Crystal  Symmetry  Case  Method  Result
Sm2SCl4  C2/c  -  DFT (r2SCAN)  electron density of states mass 4.0 m_e; effective density of conduction states at 300 K 2e+20 per cm³; distance to the next conduction band 0.00 eV; hole mass 3.3 m_e; hole density of states mass 5.4 m_e; effective density of valence states at 300 K 3.1e+20 per cm³
Ga₂Al₃N₅  No. 44  pressure: 5 GPa  DFT (r2SCAN)  longest distance from N to its first shell of neighbours 1.947 Å; change in volume -2.281 %
Sr₂Zn₂Al  No. 12  -  DFT (r2SCAN)  electrons per atom (filled shells, Zn 3d) 10; band centre from the Fermi level (filled shells, Zn 3d) -7.22 eV; electrons per atom (filled shells, Al 3p) 3.4; band centre from the Fermi level (filled shells, Al 3p) -1.71 eV
Hf2CoCuSn2  P-4m2  temperature: 300  Boltzmann equation in r2SCAN  mean lattice thermal conductivity in r2SCAN at 300 K 13.1 W/(m K); lattice thermal conductivity in its worst direction at 300 K by the Boltzmann equation in r2SCAN 11.74 W/(m K); ratio of the best direction's lattice thermal conductivity to the worst's at 300 K by the Boltzmann equation in r2SCAN 1.18; mean width of the phonons, as a share of their frequency, at 300 K by the Boltzmann equation in r2SCAN 0.57 %; share of the lattice thermal conductivity that is tunnelling between modes at 300 K by the Boltzmann equation in r2SCAN 0.61 %
Sb(CH₃)(N₃)₂  No. 2  -  r2SCAN+rVV10 shifted to the HSE06 gap  onset of direct absorption at 1 per μm 3.88 eV; calculated onset above band gap 0.20 eV; onset of direct absorption at 10 per μm 4.11 eV; direct absorption at 589 nm 0.00 per μm; efficiency of an ideal solar cell 0.5 μm thick by direct absorption 0.1 %
WSe₃  No. 204  biaxially strained by -2% in the (001) plane  DFT (PBEsol)  volume 21.0 Å³ per atom
Bi₃FeO₆  No. 36  -  r2SCAN+U  net magnetic moment 0.00 μB per atom
MgPdAl  Pnma  -  DFT (r2SCAN)  interband ε2 (3 eV) 8.9; interband ε2 (5 eV) 4.6
UNi₄P₂  No. 136  -  DFT (r2SCAN)  states at the Fermi level per eV per atom of its element (U 6d) 0.33; states at the Fermi level per eV per atom of its element (U 5f) 1.12; states at the Fermi level per eV per atom of its element (Ni 3d) 0.71; states at the Fermi level per eV per atom of its element (P 3p) 0.31
cubic perovskite BaMoO₃  -  -3% [111] uniaxial strain, lateral dimensions fixed  hybrid DFT (HSE06)  density of states within about 0.2 eV of the Fermi level 0.305 states/eV per atom; energy relative to the unstrained cell 12.02 meV/atom; uniaxial stress, positive in tension -10.28 GPa
Ba₄CaZn₅  No. 123  -  DFT (r2SCAN)  reflectance (450 nm) 62 %; reflectance (550 nm) 58 %; reflectance (633 nm) 55 %; reflectance (650 nm) 55 %
Ag₆MnSe₄  No. 121  -  DFT (r2SCAN)  nearest neighbours (Mn–Se) 2.59 Å; nearest neighbours (Ag–Se) 2.68 Å